| formula | space group | case | method | frequency below which heat is carried (50%) [cm-1] | frequency below which heat is carried (90%) [cm-1] |
|---|---|---|---|---|---|
| Au2GeNiO4 | #10 | at 300 K | r²SCAN+U | 68 | 217 |
| Br9Cr2Cs3 | #194 | at 300 K | r²SCAN+U+rVV10 | 23 | 51 |
| HgZnTe2 | Cm | at 300 K | r²SCAN+rVV10 | 23 | 75 |
| CuI2O2Sr2 | #139 | at 300 K | r²SCAN+rVV10 | 46 | 183 |
| AsMgPSi | #24 | at 300 K | r²SCAN | 53 | 136 |
| ordered Ga0.5Al0.5N | #26 | at 600 K | r²SCAN | 101 | 271 |
| Li4P2O7 (tetralithium diphosphate) | #2 | at 300 K | r²SCAN | 60 | 146 |
| BaSr2O3 | Immm | at 300 K | r²SCAN | 48 | 184 |
| Ag3CuIn4Te8 | #81 | at 300 K | r²SCAN+rVV10 | 18 | 66 |
| CrF6Mg | #148 | at 300 K | r²SCAN+U | 79 | 298 |
| Cu2GaAlSe4 | I-42m | at 600 K | r²SCAN | 31 | 81 |
| CoMgO4Si | #62 | at 300 K | r²SCAN+U | 89 | 228 |
| Ca2O4Pt | #55 | at 300 K | r²SCAN | 85 | 241 |
| BaCaGaF7 | P2/c | at 300 K | r²SCAN | 44 | 170 |
| Fe2O12Se4Sr | #10 | at 600 K | r²SCAN+U | 48 | 202 |
| AgMnSe4Zn2 | #121 | at 300 K | r²SCAN | 24 | 88 |
| garnet-type Ca3O12Te2Zn3 | - | at 600 K | r²SCAN | 46 | 113 |
| ordered W0.25Mo0.75SeS | #156 | at 600 K | r²SCAN+rVV10 | 90 | 156 |
| orthorhombic perovskite praseodymium indate | - | at 300 K | r²SCAN | 53 | 219 |
| AlInO6Te | #163 | at 300 K | r²SCAN | 81 | 199 |
| Ga5P3Se3 | #25 | at 300 K | r²SCAN | 52 | 109 |
| CdCu2GeSTe3 | #8 | at 300 K | r²SCAN+rVV10 | 27 | 66 |
| CuAlSnSe4 | I-4 | at 600 K | r²SCAN+rVV10 | 31 | 57 |
| Fe(SeO3)F | P21/c | at 600 K | r²SCAN+U | 52 | 217 |